DFT results

HSE06 run on Mg2TaN3 (space group Cmc21) finished: unit-cell volume (Z = 4) = 315.8 Å³
r2SCAN run on monoclinic LiAlTa2Nb2O12 (space group C2/m) finished: cell volume = 396.4 Å³, number of atoms in the cell = 36